Calculated properties

| Formula | Symmetry | Case | Functional | Remark | Result |
|---|---|---|---|---|---|
| Cu2Mn2Ca3As4 | P-3m1, no. 164 | - | DFT (r2SCAN) | - | elastic shear modulus 44.9 GPa; Young modulus 110 GPa; Poisson coefficient 0.22; density 4.82 g/cm^3; incompressibility K 64.0 GPa; elastic anisotropy index Aᵁ 0.16 |
| Co2CaSiC | Cmcm, no. 63 | - | DFT (r2SCAN) | - | interband contribution to ε2 at 0.5 eV 35; interband contribution to ε2 at 0.75 eV 26; interband contribution to ε2 at 1 eV 21; interband contribution to ε2 at 1.25 eV 19; interband contribution to ε2 at 1.5 eV 17; interband contribution to ε2 at 2 eV 20 |
| GaMn6SiC2 | Fm-3m, no. 225 | - | DFT (r2SCAN) | - | V/N 12.2 Å³/atom |
| AlGaN2(10-10) with a ScRu overlayer | - | - | DFT (r2SCAN) | - | specific interfacial energy -0.27 J/m^2 |
| Ir2RuW | I-4m2, no. 119 | lattice parameters set to WRuNi2 values | hybrid DFT (HSE06) | without LO-TO splitting | highest phonon wavenumber at q = 0 (without LO–TO splitting) 252 cm⁻¹ |
| Mn2CdCl6 | P-31m, no. 162 | - | r2SCAN+U+rVV10 | - | hull distance 4 meV/atom; density 3.42 g/cm^3 |
| Ga2Cd2CaN4 | Cm, no. 8 | - | PET-OMat-S (machine-learned potential) | - | lowest optical-branch frequency at the BZ center (negative for an imaginary mode) 67.47 cm⁻¹ |
| Pd3Mo | I4/mmm, no. 139 | - | DFT (r2SCAN) | - | density of states at the Fermi level 0.67 per eV per atom |
| Zr5As4 | P63/mcm, no. 193 | - | PET-MAD-S 1.6 (machine-learned potential) | - | arithmetic mean of the Voigt and Reuss shear moduli 61.43 GPa; Young's modulus (Voigt–Reuss–Hill average) 157.9 GPa; second-order elastic constant C11 230.0 GPa; second-order elastic constant C12 73.25 GPa; second-order elastic constant C13 88.20 GPa; second-order elastic constant C33 157.9 GPa |
| InYLa2O6 | P21/c, no. 14 | p-type transport | r2SCAN+SOC | - | 900 K Seebeck coefficient when doped to 1e+18 carriers per cubic centimeter 824 μV K⁻¹; 900 K Seebeck coefficient when doped to 1e+19 carriers per cubic centimeter 625 μV K⁻¹; 900 K Seebeck coefficient when doped to 1e+20 carriers per cubic centimeter 427 μV K⁻¹; 900 K Seebeck coefficient when doped to 1e+21 carriers per cubic centimeter 234 μV K⁻¹ |
| NASICON-type silver zirconium phosphate | - | - | DFT (r2SCAN) | - | average volume of silver atoms by Bader partitioning 22.7 Å^3; average volume of zirconium atoms by Bader partitioning 10.0 Å^3; average volume of phosphorus atoms by Bader partitioning 2.8 Å^3; average volume of oxygen atoms by Bader partitioning 16.7 Å^3 |
| TaCoTe2 | P21/c, no. 14 | - | r2SCAN+rVV10 | - | magnetic moment 0.00 μB/atom |
| SnPdRhNi | I-4m2, no. 119 | - | DFT (r2SCAN) | - | density of states at the Fermi level 0.65 per eV per atom |
| VSnTl2Br6 | P21/c, no. 14 | - | r2SCAN+U+rVV10 | - | abs(m_spin) on V (SOC) 2.59 μB |
| ZrMgTeO6 | P-31c, no. 163 | 600 K | DFT (r2SCAN) | - | intragrain lattice thermal conductivity along a for a grain size of 100 nm 2.3 W m-1 K-1; lattice contribution to the thermal conductivity along b within one grain of size 100 nm 2.3 W m-1 K-1; intragrain lattice thermal conductivity along c for a grain size of 100 nm 1.5 W m-1 K-1 |
| AuPt5RhNi25Ge30BAs(011) slab | Pm, no. 6 | - | PET-MAD, on structures that it relaxed and DFT didn't | on the Ge6BAs side of (011), O next to B, H to Pt | Ea(H2O(g) dissociative adsorption, MLIP//MLIP) 0.03 eV; ΔE‡(H2O* dissociation, MLIP//MLIP) 0.37 eV; transition-state energy for H2O dissociation (MLIP energies and geometries) 0.03 eV |
| La2Hf2O7 glass | - | Ge substitutional on Hf, avg. over sites | hybrid DFT (HSE06) | this method missed its lab check; a learned potential made the glass | vertical transition level (-2 → -1) relative to the valence band maximum 1.07 eV; E_CBM − ε_vert(-2→-1) 4.26 eV |
| Pm-3m YMg(100) on P4/nmm Ba2OTe(001) | - | - | r2SCAN+rVV10 | this method failed a lab check: work of separation | ideal work of separation 0.583 J/m^2 |
| WMoSi4 | C2/m | - | DFT (r2SCAN) | - | elastic constant C11 551 GPa; elastic constant C12 98.7 GPa; elastic constant C13 87.7 GPa; elastic constant C22 436 GPa; elastic constant C23 114 GPa; elastic constant C33 461 GPa |
| SbAsTe3 | Cm | - | r2SCAN+D3(BJ) | - | lowest optical-branch frequency at the BZ center (negative for an imaginary mode) 31.18 cm⁻¹ |
| TiZr2NaSe6 | P-31m, no. 162 | double counting: fixed, bands: pbesol, kelvin: 600 | PBEsol+DMFT at 600 K with a fixed double counting | - | magnetic-ion share of the DMFT DOS at the gap edge where that share is smaller (0 if gapless or if a wide band sets the gap) 0.00 % |
| Ga2Ru3Sb5 | I-43m, no. 217 | - | r2SCAN+rVV10 | - | elastic shear modulus 93 GPa; Young modulus 228 GPa |
| VBaSe3 | P21/m, no. 11 | - | r2SCAN+rVV10 | - | hull distance 26 meV/atom; cohesive energy Ec 4.51 eV per atom; density 5.18 g/cm^3 |
| AlZnF6 | R-3, no. 148 | - | DFT (r2SCAN) | - | hyperbolic bandwidth 0.00 eV; ⟨ε2^inter⟩ (800–2500 nm) 7.5 |